r2SCAN run on Rh₂AuIn₂ (#127) finished: resistivity times mean free path along worst axis = 16.7 ×10⁻¹⁶ Ω m²